Ni8La16O33 (I-4, No. 82) / r²SCAN+DMFT at 600 K / relative change in ρ at one-tenth of the assumed scattering rate: 4 % / paramagnetic DMFT electronic thermal conductivity at 600 K: 0.5 W m-1 K-1